{"compound": "AlCoPtNi", "space_group": "Pmmm, orthorhombic", "method": "PET-OMat-S (machine-learned potential)", "volume of the conventional unit cell (Z = 1) [Å³]": 50.59, "volume per atom [Å³]": 12.65}